crystal & space group & theory & result \\
\hline
MnRu$_2$Ge & P4/mmm & DFT-r2SCAN & unscreened free-electron (Drude) plasma energy 3.67 eV; lowest bare plasma energy over all polarisations 3.47 eV; lowest plasmon energy 20.03 eV; α$_s$ (opaque sample) 46 %; VLT (10 nm film) 21 %; hyperbolic bandwidth 0.00 eV \\
Pt$_2$Mg$_2$Y & I4/mmm & DFT-r2SCAN & unscreened free-electron (Drude) plasma energy 5.44 eV; lowest bare plasma energy over all polarisations 5.09 eV; lowest plasmon energy 9.51 eV; −ε$_1$/ε$_2$ at 633 nm 0.50; α$_s$ (opaque sample) 35 %; VLT (10 nm film) 36 % \\
PdAsS & P2$_1$3 & DFT-r2SCAN & unscreened free-electron (Drude) plasma energy 2.93 eV; lowest plasmon energy 20.26 eV; α$_s$ (opaque sample) 50 %; VLT (10 nm film) 38 %; avg. Im ε$_{inter}$ for λ from 800 to 2500 nm 26 \\
HoPtSn & P-62m & DFT-r2SCAN & unscreened free-electron (Drude) plasma energy 3.01 eV; lowest bare plasma energy over all polarisations 2.34 eV; lowest plasmon energy 14.79 eV; α$_s$ (opaque sample) 49 %; VLT (10 nm film) 24 %; hyperbolic bandwidth 0.02 eV \\
VMoNiIr & Pmmm & DFT-r2SCAN & unscreened free-electron (Drude) plasma energy 5.85 eV; lowest bare plasma energy over all polarisations 5.70 eV; lowest plasmon energy 12.70 eV; α$_s$ (opaque sample) 33 %; VLT (10 nm film) 9 %; hyperbolic bandwidth 0.00 eV \\
Fe2Pt3Ag & P4/mmm & DFT-r2SCAN & unscreened free-electron (Drude) plasma energy 6.54 eV; lowest bare plasma energy over all polarisations 5.43 eV; −ε$_1$/ε$_2$ at 633 nm 0.20; α$_s$ (opaque sample) 34 %; VLT (10 nm film) 18 %; hyperbolic bandwidth 0.00 eV \\
ScAg2Ga & F-43m & DFT-r2SCAN & unscreened free-electron (Drude) plasma energy 4.75 eV; lowest plasmon energy 12.04 eV; −ε$_1$/ε$_2$ at 633 nm 0.19; α$_s$ (opaque sample) 44 %; VLT (10 nm film) 35 %; avg. Im ε$_{inter}$ for λ from 800 to 2500 nm 26 \\
Mg2ZnGa & P21/m & DFT-r2SCAN & unscreened free-electron (Drude) plasma energy 7.00 eV; lowest bare plasma energy over all polarisations 4.89 eV; lowest plasmon energy 12.68 eV; −ε$_1$/ε$_2$ at 633 nm 0.32; α$_s$ (opaque sample) 26 %; VLT (10 nm film) 10 % \\